{"formula": "triclinic AgZn3InS5 (silver zinc indium sulfide)", "sg": "P1", "xc": "r2SCAN+U, scaled to measurement", "r2SCAN+U-derived photon energy of Mn(II) emission [eV]": 2.07}